Crystal	Symmetry	System	Method	Remark	Result
aluminum-doped 4H-SiC with a doping concentration of 10^17.8 cm⁻³, annealed at 1200 °C after growth at 1500 °C, an anion share of 0.9 and a hydrogen pressure of 10^−1 bar	-	-	VASP (PBEsol)	hydrogen from H2 or its compound with the anion, whichever gives it the lower chemical potential	log10 of the holes per cm³ 17.31; supersaturation -1.19 eV
ZnCa<sub>2</sub>Br<sub>6</sub>	Cm, No. 8	temperature: 300	Boltzmann equation in PET-MAD, on a structure that the potential relaxed and DFT didn't	-	share of the lattice thermal conductivity that is tunnelling between modes at 300 K by the Boltzmann equation in a learned potential 16 %; share of the heat-carrying phonons' scattering that is by four-phonon collisions at 300 K by the Boltzmann equation in a learned potential 15 %; free path beyond which half of the heat is carried at 300 K by the Boltzmann equation in a learned potential 13.8 nm
Rb<sub>2</sub>Te<sub>2</sub>	Pbam, No. 55	gap: HSE06, wavelength: 500, thickness: 500	an independent-particle absorption spectrum (r2SCAN+rVV10, shifted to HSE06's gap)	-	calculated height of the onset of absorption above the band gap 0.59 eV; spread of the onset of absorption between polarisations 1.09 eV; absorption coefficient at 500 nm 45.13 per μm; limiting solar efficiency of a film 500 nm thick 13.5 %; refractive index at 500 nm 3.27; birefringence at 500 nm 2.136
tetragonal PbTiO3	P4mm	at 10 GPa	WC	doubtful	mean electron mass 0.67 m_e